Simulation summary

Zn2InCr3S8 (No. 166) was studied in DFT (r2SCAN), where its volume of the unit cell (hexagonal axes, Z = 3) equals 788.8 Å³ and its volume per atom equals 18.78 Å³.
Within SCAN, C15 ZrW2 is found to have a conventional cell volume (24 atoms) of 436.4 Å³.
SrCaLa4In2N2 (No. 139) was studied in DFT (r2SCAN), where its cell volume (20 atoms) equals 538.0 Å³.
Within TPSS, bcc elemental tin is found to have a volume of the conventional unit cell (2 atoms) of 53.59 Å³.
AgIn3As2Te2 (P-4m2) was studied in r²SCAN+rVV10, where its volume of the conventional unit cell equals 245.9 Å³ and its number of atoms in the cell equals 8.
Hf5Si3N (P63/mcm) was studied in DFT (r2SCAN), where its unit cell volume (18 atoms) equals 291.1 Å³.
Cu2SiS3 (No. 36) was studied in PET-MAD-S 1.6+D3(BJ) (machine-learned potential), where its unit-cell volume equals 411.8 Å³, its number of formula units Z equals 4 and its volume per atom equals 17.16 Å³.
Within r²SCAN+rVV10, AgRhS2 (No. 160) is found to have a unit cell volume (hexagonal axes) of 214.8 Å³ and a number of atoms in the cell of 12.
Sr2TeBr2 (No. 164) was studied in r²SCAN+rVV10, where its unit-cell volume equals 175.2 Å³, its number of formula units Z equals 1 and its volume per atom equals 35.03 Å³.
Within DFT (PBEsol), mercury monoxide (No. 186) (remark: doubtful: two programs disagree under PBEsol) is found to have a volume of the conventional unit cell (Z = 4) of 139.9 Å³ and a volume per atom of 17.49 Å³.
RuPd3P5 (No. 7) was studied in r²SCAN+rVV10, where its unit cell volume equals 1121 Å³ and its number of atoms in the cell equals 72.
Within DFT (PBEsol), LaB2O4Cl (No. 2) is found to have a volume of the conventional unit cell of 212.6 Å³, a number of formula units Z of 2 and a volume per atom of 13.29 Å³.
orthorhombic lanthanum orthotantalate was studied in SevenNet-l3i5 (machine-learned potential), where its unit cell volume (Z = 4) equals 337.2 Å³.
ScOsGe2 (Pbam) was studied in DFT (r2SCAN), where its unit cell volume (48 atoms) equals 786.7 Å³.
Within DFT (PBE), Yb7Au3 (No. 186) is found to have a unit cell volume of 585.6 Å³ and a number of formula units Z of 2.
Within DFT (PBEsol), LaY3Zr4O14 (No. 166) is found to have a unit cell volume (hexagonal axes) of 871.7 Å³ and a number of formula units Z of 3.